First-principles data

Task: estimate the Boltzmann equation in r2SCAN+rVV10 result for ordered In0.5Al0.5Sb (space group R3m) (temperature: 300).
Answer: mean lattice thermal conductivity at 300 K by the Boltzmann equation in r2SCAN 16.43 W/(m K), lattice thermal conductivity in its worst direction at 300 K by the Boltzmann equation in r2SCAN 13.18 W/(m K), ratio of the best direction's lattice thermal conductivity to the worst's at 300 K by the Boltzmann equation in r2SCAN 1.37, mean width of the phonons, as a share of their frequency, in r2SCAN with dispersion forces at 300 K 0.5 % and share of the lattice thermal conductivity that is tunnelling between modes at 300 K by the Boltzmann equation in r2SCAN 0.21 %

Q: What does Boltzmann equation in r2SCAN+rVV10 give for Li2CeP2 (space group P-3m1) (temperature: 300, grain: 50)?
A: The mean lattice thermal conductivity at 300 K by the Boltzmann equation in r2SCAN is 10.67 W/(m K), the lattice thermal conductivity in its worst direction at 300 K by the Boltzmann equation in r2SCAN is 7.94 W/(m K), the ratio of the best direction's lattice thermal conductivity to the worst's at 300 K by the Boltzmann equation in r2SCAN is 1.52, the mean width of the phonons, as a share of their frequency, at 300 K by the Boltzmann equation in r2SCAN is 1.13 %, the share of the lattice thermal conductivity that is tunnelling between modes at 300 K by the Boltzmann equation in r2SCAN is 0.83 % and the mean lattice thermal conductivity in r2SCAN with dispersion forces at 300 K in grains of 50 nm is 4.5 W/(m K).

Task: estimate the Boltzmann equation in r2SCAN+rVV10 result for Ta2SiTe4 (space group P-1) (temperature: 300).
Answer: mean lattice thermal conductivity at 300 K by the Boltzmann equation in r2SCAN 13.36 W/(m K), lattice thermal conductivity in r2SCAN with dispersion forces at 300 K in the worst direction 1.57 W/(m K), ratio of the best direction's lattice thermal conductivity to the worst's at 300 K by the Boltzmann equation in r2SCAN 12.67, mean width of the phonons, as a share of their frequency, in r2SCAN with dispersion forces at 300 K 0.5 % and share of the lattice thermal conductivity that is tunnelling between modes at 300 K by the Boltzmann equation in r2SCAN 0.58 %

Q: What does Boltzmann equation in r2SCAN give for Cu2ZnSiTe4 (space group I-4) (temperature: 300)?
A: The mean lattice thermal conductivity at 300 K by the Boltzmann equation in r2SCAN is 7.79 W/(m K), the lattice thermal conductivity in its worst direction at 300 K by the Boltzmann equation in r2SCAN is 7.74 W/(m K), the ratio of the best direction's lattice thermal conductivity to the worst's at 300 K by the Boltzmann equation in r2SCAN is 1.01, the mean width of the phonons, as a share of their frequency, at 300 K by the Boltzmann equation in r2SCAN is 1.14 % and the share of the lattice thermal conductivity that is tunnelling between modes at 300 K by the Boltzmann equation in r2SCAN is 1.03 %.